{"compound": "NiCeAs", "space_group": "P63/mmc, #194", "method": "OFR2", "unit cell volume (6 atoms) [Å³]": 113.4, "volume per atom [Å³]": 18.90}
{"compound": "Cu4TlS3", "space_group": "P4/mmm, #123", "method": "PBEsol", "volume of the conventional unit cell (Z = 1) [Å³]": 133.9}
{"compound": "ZnNiPtHf", "space_group": "F-43m, #216", "method": "HSE06", "unit cell volume [Å³]": 243.3, "number of atoms in the cell": 16}
{"compound": "CaH2PbO2Br2", "space_group": "Cm, #8", "method": "MACE-MPA-0 (machine-learned potential)", "unit cell volume [Å³]": 306.7, "number of formula units Z": 2}